DFT results

BaPdSe2 (Cmcm, orthorhombic) / r2SCAN+rVV10 shifted to the HSE06 gap / computed energy difference ΔE (absorption onset minus band gap) 0.54 eV / photon energy at which the direct absorption coefficient reaches 10 μm⁻¹ 2.32 eV / α_direct at λ = 589 nm 7.7 per μm / limiting efficiency of a 0.5-micrometre-thick solar cell based on the direct absorption spectrum 20.5 %
Tl3BiPa2O9 (P-3m1, trigonal) / r2SCAN shifted to the HSE06 gap / computed energy difference ΔE (absorption onset minus band gap) 0.01 eV / photon energy at which the direct absorption coefficient reaches 10 μm⁻¹ 3.76 eV / α_direct at λ = 589 nm 0.00 per μm / limiting efficiency of a 0.5-micrometre-thick solar cell based on the direct absorption spectrum 19.8 %
ZnP4 (P41212, tetragonal) / r2SCAN shifted to the HSE06 gap / computed energy difference ΔE (absorption onset minus band gap) 0.04 eV / photon energy at which the direct absorption coefficient reaches 10 μm⁻¹ 1.88 eV / α_direct at λ = 589 nm 11 per μm / limiting efficiency of a 0.5-micrometre-thick solar cell based on the direct absorption spectrum 29.7 %
BaPH (R3m, rhombohedral) / r2SCAN shifted to the HSE06 gap / computed energy difference ΔE (absorption onset minus band gap) 0.48 eV / photon energy at which the direct absorption coefficient reaches 10 μm⁻¹ 2.30 eV / α_direct at λ = 589 nm 6.1 per μm / limiting efficiency of a 0.5-micrometre-thick solar cell based on the direct absorption spectrum 16.3 %